Computed values

- Sr3Te2Se (Immm), T/K = 300: r2SCAN+rVV10 lattice thermal conductivity along the a axis within a single 100 nm grain 4.1 W/(m·K), grain-interior phonon thermal conductivity parallel to b at 100 nm grain size 4.6 W/(m·K), grain-interior phonon thermal conductivity parallel to c at 100 nm grain size 3.6 W/(m·K)
- CoAlO3 (R-3), T/K = 600: r2SCAN+U lattice thermal conductivity along the a axis within a single 100 nm grain 13 W/(m·K), grain-interior phonon thermal conductivity parallel to b at 100 nm grain size 13 W/(m·K), grain-interior phonon thermal conductivity parallel to c at 100 nm grain size 11 W/(m·K)
- Gd2CuO4 (Cmce), T/K = 600: r2SCAN lattice thermal conductivity along the a axis within a single 100 nm grain 2.1 W/(m·K), grain-interior phonon thermal conductivity parallel to b at 100 nm grain size 3.2 W/(m·K), grain-interior phonon thermal conductivity parallel to c at 100 nm grain size 3.6 W/(m·K)
- VWSe2S2 (P-6m2), T/K = 600: r2SCAN+rVV10 lattice thermal conductivity along the a axis within a single 100 nm grain 21 W/(m·K), grain-interior phonon thermal conductivity parallel to b at 100 nm grain size 21 W/(m·K), grain-interior phonon thermal conductivity parallel to c at 100 nm grain size 0.48 W/(m·K)
- Ni3(BO3)2 (Pnnm), at 300 K: r2SCAN+U lattice thermal conductivity along the a axis within a single 100 nm grain 7.4 W/(m·K), grain-interior phonon thermal conductivity parallel to b at 100 nm grain size 7.2 W/(m·K), grain-interior phonon thermal conductivity parallel to c at 100 nm grain size 6.8 W/(m·K)
- BaAl2S4 (I422), T/K = 300: r2SCAN+rVV10 lattice thermal conductivity along the a axis within a single 100 nm grain 1.8 W/(m·K), grain-interior phonon thermal conductivity parallel to b at 100 nm grain size 1.8 W/(m·K), grain-interior phonon thermal conductivity parallel to c at 100 nm grain size 7.8 W/(m·K)
- LaPaN2Te (I4mm), T/K = 600: r2SCAN lattice thermal conductivity along the a axis within a single 100 nm grain 4.6 W/(m·K), grain-interior phonon thermal conductivity parallel to b at 100 nm grain size 4.6 W/(m·K), grain-interior phonon thermal conductivity parallel to c at 100 nm grain size 0.82 W/(m·K)
- Sr2YOsO6 (P21/c), at 600 K: r2SCAN lattice thermal conductivity along the a axis within a single 100 nm grain 1.7 W/(m·K), grain-interior phonon thermal conductivity parallel to b at 100 nm grain size 1.6 W/(m·K), grain-interior phonon thermal conductivity parallel to c at 100 nm grain size 1.7 W/(m·K)
- MgZn2(AsO4)2 (P2_1/c), T/K = 600: r2SCAN lattice thermal conductivity along the a axis within a single 100 nm grain 1.5 W/(m·K), grain-interior phonon thermal conductivity parallel to b at 100 nm grain size 1.1 W/(m·K), grain-interior phonon thermal conductivity parallel to c at 100 nm grain size 1.2 W/(m·K)
- Ba3Hf2O7 (I4/mmm), T/K = 600: r2SCAN lattice thermal conductivity along the a axis within a single 100 nm grain 2.2 W/(m·K), grain-interior phonon thermal conductivity parallel to b at 100 nm grain size 2.2 W/(m·K), grain-interior phonon thermal conductivity parallel to c at 100 nm grain size 1.3 W/(m·K)
- 8H perovskite NaBa4Ru3O12, T/K = 300: r2SCAN lattice thermal conductivity along the a axis within a single 100 nm grain 1.7 W/(m·K), grain-interior phonon thermal conductivity parallel to b at 100 nm grain size 1.7 W/(m·K), grain-interior phonon thermal conductivity parallel to c at 100 nm grain size 1.1 W/(m·K)
- MnTaO4 (P-1), T/K = 300: r2SCAN+U lattice thermal conductivity along the a axis within a single 100 nm grain 5.2 W/(m·K), grain-interior phonon thermal conductivity parallel to b at 100 nm grain size 6.7 W/(m·K), grain-interior phonon thermal conductivity parallel to c at 100 nm grain size 4.2 W/(m·K)
- IrF3 (R-3c), T/K = 300: r2SCAN lattice thermal conductivity along the a axis within a single 100 nm grain 14 W/(m·K), grain-interior phonon thermal conductivity parallel to b at 100 nm grain size 14 W/(m·K), grain-interior phonon thermal conductivity parallel to c at 100 nm grain size 20 W/(m·K)
- CoCrSbO6 (P4_2nm), T/K = 600: r2SCAN+U lattice thermal conductivity along the a axis within a single 100 nm grain 6.8 W/(m·K), grain-interior phonon thermal conductivity parallel to b at 100 nm grain size 6.8 W/(m·K), grain-interior phonon thermal conductivity parallel to c at 100 nm grain size 7.0 W/(m·K)
- CdSiN2 (Pna2_1), T/K = 600: r2SCAN lattice thermal conductivity along the a axis within a single 100 nm grain 4.8 W/(m·K), grain-interior phonon thermal conductivity parallel to b at 100 nm grain size 5.2 W/(m·K), grain-interior phonon thermal conductivity parallel to c at 100 nm grain size 5.4 W/(m·K)
- MnGeTeO6 (P-31c), at 300 K: r2SCAN+U lattice thermal conductivity along the a axis within a single 100 nm grain 8.2 W/(m·K), grain-interior phonon thermal conductivity parallel to b at 100 nm grain size 8.2 W/(m·K), grain-interior phonon thermal conductivity parallel to c at 100 nm grain size 3.6 W/(m·K)
- SrGaGeH (P3m1), at 300 K: r2SCAN lattice thermal conductivity along the a axis within a single 100 nm grain 7.2 W/(m·K), grain-interior phonon thermal conductivity parallel to b at 100 nm grain size 7.2 W/(m·K), grain-interior phonon thermal conductivity parallel to c at 100 nm grain size 4.3 W/(m·K)
- BiAlO3 (R-3), at 300 K: r2SCAN+rVV10 lattice thermal conductivity along the a axis within a single 100 nm grain 9.5 W/(m·K), grain-interior phonon thermal conductivity parallel to b at 100 nm grain size 9.5 W/(m·K), grain-interior phonon thermal conductivity parallel to c at 100 nm grain size 1.3 W/(m·K)
- Sr2Hf3S8 (C2/m), T/K = 600: r2SCAN+rVV10 lattice thermal conductivity along the a axis within a single 100 nm grain 1.1 W/(m·K), grain-interior phonon thermal conductivity parallel to b at 100 nm grain size 1.3 W/(m·K), grain-interior phonon thermal conductivity parallel to c at 100 nm grain size 1.5 W/(m·K)
- YMnS3 (Pnma), at 600 K: r2SCAN lattice thermal conductivity along the a axis within a single 100 nm grain 0.88 W/(m·K), grain-interior phonon thermal conductivity parallel to b at 100 nm grain size 1.1 W/(m·K), grain-interior phonon thermal conductivity parallel to c at 100 nm grain size 0.88 W/(m·K)
- SrAl2(P2O7)2 (P-1), T/K = 600: r2SCAN lattice thermal conductivity along the a axis within a single 100 nm grain 2.8 W/(m·K), grain-interior phonon thermal conductivity parallel to b at 100 nm grain size 2.5 W/(m·K), grain-interior phonon thermal conductivity parallel to c at 100 nm grain size 1.8 W/(m·K)
- ordered Mg0.5Hg0.5O (R-3m), T/K = 300: r2SCAN lattice thermal conductivity along the a axis within a single 100 nm grain 13 W/(m·K), grain-interior phonon thermal conductivity parallel to b at 100 nm grain size 13 W/(m·K), grain-interior phonon thermal conductivity parallel to c at 100 nm grain size 16 W/(m·K)
- Y2O2(CN2) (P6_3/mmc), T/K = 300: r2SCAN lattice thermal conductivity along the a axis within a single 100 nm grain 8.3 W/(m·K), grain-interior phonon thermal conductivity parallel to b at 100 nm grain size 8.3 W/(m·K), grain-interior phonon thermal conductivity parallel to c at 100 nm grain size 3.9 W/(m·K)
- ordered ZrTe0.5S1.5 (C2/m), T/K = 600: r2SCAN+rVV10 lattice thermal conductivity along the a axis within a single 100 nm grain 0.75 W/(m·K), grain-interior phonon thermal conductivity parallel to b at 100 nm grain size 3.2 W/(m·K), grain-interior phonon thermal conductivity parallel to c at 100 nm grain size 2.0 W/(m·K)
- Sr2ZnMnO2S2 (P3m1), T/K = 300: r2SCAN lattice thermal conductivity along the a axis within a single 100 nm grain 4.0 W/(m·K), grain-interior phonon thermal conductivity parallel to b at 100 nm grain size 4.0 W/(m·K), grain-interior phonon thermal conductivity parallel to c at 100 nm grain size 2.6 W/(m·K)
- Ba2Mg2P3 (C2/m), T/K = 600: r2SCAN+rVV10 lattice thermal conductivity along the a axis within a single 100 nm grain 1.0 W/(m·K), grain-interior phonon thermal conductivity parallel to b at 100 nm grain size 1.6 W/(m·K), grain-interior phonon thermal conductivity parallel to c at 100 nm grain size 0.97 W/(m·K)
- Fe3B7O13Cl (R3c), T/K = 300: r2SCAN+U lattice thermal conductivity along the a axis within a single 100 nm grain 4.9 W/(m·K), grain-interior phonon thermal conductivity parallel to b at 100 nm grain size 4.9 W/(m·K), grain-interior phonon thermal conductivity parallel to c at 100 nm grain size 5.3 W/(m·K)
- β-FeB, T/K = 300: r2SCAN (remark: metallic, and in good metals electrons carry most of the heat; the lattice part leaves out scattering by electrons, so may be too high) lattice thermal conductivity along the a axis within a single 100 nm grain 19 W/(m·K), grain-interior phonon thermal conductivity parallel to b at 100 nm grain size 27 W/(m·K), grain-interior phonon thermal conductivity parallel to c at 100 nm grain size 21 W/(m·K)
- CaNb2O3(PO4)2 (C2/c), T/K = 600: r2SCAN lattice thermal conductivity along the a axis within a single 100 nm grain 2.1 W/(m·K), grain-interior phonon thermal conductivity parallel to b at 100 nm grain size 1.5 W/(m·K), grain-interior phonon thermal conductivity parallel to c at 100 nm grain size 1.9 W/(m·K)
- BaSr2Si3O9 (P-1), T/K = 300: r2SCAN lattice thermal conductivity along the a axis within a single 100 nm grain 1.2 W/(m·K), grain-interior phonon thermal conductivity parallel to b at 100 nm grain size 1.2 W/(m·K), grain-interior phonon thermal conductivity parallel to c at 100 nm grain size 1.2 W/(m·K)
- Li4SrP2 (R-3m), T/K = 600: r2SCAN lattice thermal conductivity along the a axis within a single 100 nm grain 1.9 W/(m·K), grain-interior phonon thermal conductivity parallel to b at 100 nm grain size 1.9 W/(m·K), grain-interior phonon thermal conductivity parallel to c at 100 nm grain size 0.99 W/(m·K)
- BiMgVO5 (P2_1/c), T/K = 600: r2SCAN lattice thermal conductivity along the a axis within a single 100 nm grain 1.4 W/(m·K), grain-interior phonon thermal conductivity parallel to b at 100 nm grain size 1.4 W/(m·K), grain-interior phonon thermal conductivity parallel to c at 100 nm grain size 1.5 W/(m·K)